Calculated properties

| formula | space group | method | B_0 [GPa] |
|---|---|---|---|
| BaY2NiO5 | Immm | r2SCAN+U | 144 |
| RhSi2 | Cmce | r2SCAN meta-GGA | 188 |